Simulation summary

MACE-MPA-0 (machine-learned potential) run on SnSi3 [No. 156] finished: unit cell volume = 95.82 Å³, number of formula units Z = 1
optB86b-vdW run on SnTe3 [P21/m] finished: unit cell volume (8 atoms) = 265.0 Å³
r2SCAN meta-GGA run on RbU3O9 [No. 191] finished: unit cell volume (13 atoms) = 232.3 Å³
r2SCAN+SOC run on Sr2LiAgIn4Sn2 [No. 38] finished: unit cell volume (20 atoms) = 536.5 Å³